Computed values

| compound | symmetry | case | theory | remark | result |
|---|---|---|---|---|---|
| tetragonal CaPRu2Si | I4mm, tetragonal | - | r²SCAN | - | real part of the dielectric function at 633 nm 7.5; imaginary part of the dielectric function at 633 nm 17 |
| cubic AsCu3S4 | P-43m, cubic | electrons in the conduction band | HSE06 + spin-orbit coupling | - | (S²σ/τ)_max at T = 300 K 1.2 ×10¹⁰ W/(m K² s); (S²σ/τ)_max at T = 600 K 2.1 ×10¹⁰ W/(m K² s); (S²σ/τ)_max at T = 900 K 4.9 ×10¹⁰ W/(m K² s) |
| tetragonal BaIn2PdSi | I4mm, tetragonal | - | r²SCAN | - | ε2 at 3 eV excluding the intraband (Drude) term 11; ε2 at 5 eV excluding the intraband (Drude) term 5.7 |
| Zr3As2 | Pnma | - | r²SCAN | - | ρ 6.96 g cm⁻³; signed distance to the hull of all other phases (positive above) -20 meV/atom; atomization energy per atom 5.76 eV per atom; Fermi-level density of states 0.52 per eV per atom |
| tetragonal Rh2SnTi | I4/mmm, tetragonal | - | RPBE | - | ΔEf -0.70 eV per atom |
| tetragonal B8CdCu16Ga6S32Zr | I-4, tetragonal | - | r²SCANh | - | calculated E_gap with SO coupling 1.60 eV; ρ 4.31 g cm⁻³; signed distance to the hull of all other phases (positive above) 31 meV/atom |
| triclinic Cl8Li2PbRu | P-1, triclinic | - | r²SCAN+rVV10 shifted to the HSE06 gap | - | static index of refraction (electronic only) 2.18; clamped-ion dielectric permittivity ε(∞) 4.76; index of refraction at 589 nm 2.02; Δn(λ → ∞) 0.331; birefringence Δn at 589 nm 0.657; absorption threshold for vertical transitions at α = 1 μm⁻¹ 1.56 eV |
| Td-tungsten ditelluride | - | - | r²SCAN+D4 | - | net magnetic moment μ 0.00 μB/atom |
| rhombohedral ordered Mg0.8Zn0.2Te | R3m, rhombohedral | - | LDA | - | ΔEf -0.73 eV per atom |
| cubic Ir2NW3 | P4_132, cubic | - | r²SCAN | - | volume-normalised absorption cross-section of a small spherical particle in water over 400–700 nm 8.3 μm²/μm³; volume-normalised absorption cross-section of a small spherical particle in water over 700–1350 nm 3.2 μm²/μm³ |
| orthorhombic BrN3Pr6S4 | Pnma, orthorhombic | - | r²SCAN | 4f levels left out | energy above the convex hull 0.0 meV/atom; ρ 5.59 g cm⁻³ |
| monoclinic NaPaRb2Te4 | P2/m, monoclinic | 300 K | r²SCAN+rVV10 | - | lattice contribution to the thermal conductivity 1.1 W/mK; isotopically pure lattice thermal conductivity 1.1 W/mK; lattice thermal conductivity at a grain size of 100 nm 0.94 W/mK; lattice thermal diffusivity 1.1 mm²/s; isochoric heat capacity per unit volume 1.07 MJ/(m³ K); heat-capacity-weighted phonon–phonon linewidth in per cent of frequency 3.0 |
| ZrSeTe | C2/m | +1.6% uniaxial strain along [100] | LDA | - | density of states within about 0.2 eV of the Fermi energy 0.172 states/eV per atom |
| AgCuAl2 | I-4m2 | - | LDA | - | density of states within about 0.2 eV of the Fermi energy 0.359 states/eV per atom; mean magnitude of the group velocity on the Fermi surface 8.848 10⁵ m/s |
| SrNiAl2 | Cmcm | - | r²SCAN | metallic, and in good metals electrons carry most of the heat | ratio of bulk to shear moduli (K/G) 1.47; longitudinal speed of sound 5.33 km s⁻¹; transverse sound velocity 3.18 km s⁻¹; average sound speed v_avg 3.52 km s⁻¹; ΘD 381 K; glass limit of κ_lat 0.86 W/mK |
| La3B2C2O2 | C2/m | - | MACE-MPA-0 (machine-learned potential) | - | volume 15.1 Å³ per atom |